crystal & space group & method & result \\
\hline
SnZnAg2TeS3 & Cm, No. 8 & r2SCAN+rVV10 and r2SCAN & Fröhlich α (electrons) 0.242; polaronic binding energy of a conduction electron 7.2 meV; electron effective mass including polaronic renormalisation 0.12 mₑ; dimensionless Fröhlich hole–phonon coupling constant 0.635; hole polaron binding energy 19 meV; effective LO phonon energy ħω_LO 30 meV \\
clinopyroxene zinc metasilicate & - & r²SCAN & Fröhlich α (electrons) 2.04; polaronic binding energy of a conduction electron 137 meV; electron effective mass including polaronic renormalisation 0.63 mₑ; dimensionless Fröhlich hole–phonon coupling constant 5.41; hole polaron binding energy 389 meV; effective LO phonon energy ħω_LO 66 meV \\
tetragonal Zn$_2$SiO$_4$ (zinc silicate) & I$\bar{4}$2m & r²SCAN & Fröhlich α (electrons) 1.59; polaronic binding energy of a conduction electron 108 meV; electron effective mass including polaronic renormalisation 0.50 mₑ; dimensionless Fröhlich hole–phonon coupling constant 3.63; hole polaron binding energy 253 meV; hole polaron effective mass 4.5 mₑ \\
tetragonal BaTe$_2$ (barium ditelluride) & I4/mcm & r2SCAN+rVV10 and r2SCAN & Fröhlich α (electrons) 1.02; polaronic binding energy of a conduction electron 16 meV; electron effective mass including polaronic renormalisation 0.57 mₑ; dimensionless Fröhlich hole–phonon coupling constant 0.941; hole polaron binding energy 15 meV; hole polaron effective mass 0.48 mₑ \\
orthorhombic ordered MgSe$_{0.75}$S$_{0.25}$ & Pmn2$_1$ & r2SCAN+rVV10 and r2SCAN & Fröhlich α (electrons) 0.754; polaronic binding energy of a conduction electron 34 meV; electron effective mass including polaronic renormalisation 0.26 mₑ; dimensionless Fröhlich hole–phonon coupling constant 1.84; hole polaron binding energy 86 meV; hole polaron effective mass 2.1 mₑ \\
M'-yttrium tantalate & - & r²SCAN & Fröhlich α (electrons) 3.18; polaronic binding energy of a conduction electron 244 meV; electron effective mass including polaronic renormalisation 3.7 mₑ; dimensionless Fröhlich hole–phonon coupling constant 3.58; hole polaron binding energy 276 meV; hole polaron effective mass 5.4 mₑ \\
Ca3PN & Pnma & r²SCAN & Fröhlich α (electrons) 1.34; polaronic binding energy of a conduction electron 63 meV; electron effective mass including polaronic renormalisation 0.68 mₑ; dimensionless Fröhlich hole–phonon coupling constant 1.51; hole polaron binding energy 72 meV; hole polaron effective mass 0.93 mₑ \\
hexagonal Rb$_2$SnSi$_3$O$_9$ & P6$_3$/m & r²SCAN & Fröhlich α (electrons) 2.65; polaronic binding energy of a conduction electron 148 meV; electron effective mass including polaronic renormalisation 0.80 mₑ; dimensionless Fröhlich hole–phonon coupling constant 7.05; effective LO phonon energy ħω_LO 54 meV \\
tetragonal BeP$_2$ (beryllium diphosphide) & P4$_1$2$_1$2 & r²SCAN & Fröhlich α (electrons) 0.071; polaronic binding energy of a conduction electron 4.7 meV; electron effective mass including polaronic renormalisation 1.1 mₑ; dimensionless Fröhlich hole–phonon coupling constant 0.050; hole polaron binding energy 3.3 meV; hole polaron effective mass 0.64 mₑ \\
AgGa3As2Se2 & P-4m2 & r²SCAN & Fröhlich α (electrons) 0.120; polaronic binding energy of a conduction electron 3.2 meV; electron effective mass including polaronic renormalisation 0.062 mₑ; dimensionless Fröhlich hole–phonon coupling constant 0.332; hole polaron binding energy 8.8 meV; hole polaron effective mass 0.60 mₑ \\
cubic Sm$_3$Au$_3$Sb$_4$ & I$\bar{4}$3d & r2SCAN+rVV10 and r2SCAN & Fröhlich α (electrons) 0.154; polaronic binding energy of a conduction electron 2.0 meV; electron effective mass including polaronic renormalisation 0.27 mₑ; dimensionless Fröhlich hole–phonon coupling constant 0.343; hole polaron binding energy 4.6 meV; hole polaron effective mass 1.2 mₑ \\
trigonal Ce$_2$N$_2$Se & P$\bar{3}$m1 & r²SCAN & Fröhlich α (electrons) 1.72; polaronic binding energy of a conduction electron 94 meV; electron effective mass including polaronic renormalisation 5.0 mₑ; effective LO phonon energy ħω_LO 53 meV \\
SrPdTeO6 & P312 & r²SCAN & Fröhlich α (electrons) 3.53; polaronic binding energy of a conduction electron 177 meV; electron effective mass including polaronic renormalisation 5.4 mₑ; dimensionless Fröhlich hole–phonon coupling constant 4.20; hole polaron binding energy 218 meV; hole polaron effective mass 11 mₑ \\
C2H4Ba2F2O6S2 & P21/c & r2SCAN+rVV10 and r2SCAN & Fröhlich α (electrons) 5.28; polaronic binding energy of a conduction electron 189 meV; effective LO phonon energy ħω_LO 33 meV \\
cubic ordered Mg$_{0.5}$Zn$_{0.5}$Co$_2$S$_4$ & F$\bar{4}$3m & r²SCAN & Fröhlich α (electrons) 0.145; polaronic binding energy of a conduction electron 4.7 meV; electron effective mass including polaronic renormalisation 0.82 mₑ; dimensionless Fröhlich hole–phonon coupling constant 0.257; hole polaron binding energy 8.3 meV; hole polaron effective mass 2.4 mₑ \\
titanium dioxide(B) & - & r²SCAN & Fröhlich α (electrons) 2.88; polaronic binding energy of a conduction electron 287 meV; electron effective mass including polaronic renormalisation 4.9 mₑ; dimensionless Fröhlich hole–phonon coupling constant 4.46; effective LO phonon energy ħω_LO 96 meV \\